Simulation summary

compound  space group  theory  result
Ca₂O₇V₂  P-1  HSE06 hybrid DFT  Nv*K* (electrons, HSE06) 0.3; smallest principal electron effective mass (HSE06) 32.67 mₑ; smallest HSE06 direct gap between the first and second conduction bands near the band edge 0.02 eV; assured n-type complexity factor calculated with the HSE06 hybrid functional 0.3; assured conduction-band density of states effective mass at the HSE06 level 13.52 mₑ; minimum vertical separation between the two lowest conduction bands near the CBM (HSE06, up to 5 eV) 0.02 eV
CuAu-I ordered As₂GaIn  P-4m2  HSE06 hybrid DFT  Nv*K* (electrons, HSE06) 0.9; smallest principal electron effective mass (HSE06) 0.04 mₑ; HSE06 electron effective mass along the heaviest direction 0.05 mₑ; smallest HSE06 direct gap between the first and second conduction bands near the band edge 1.31 eV; assured n-type complexity factor calculated with the HSE06 hybrid functional 0.9; assured conduction-band density of states effective mass at the HSE06 level 0.04 mₑ